* orthorhombic Fe₂Pd₃ (space group Cmcm): r2SCAN with spin-orbit coupling in second variation orbital moment of the most magnetic atom in r2SCAN 0.053 μB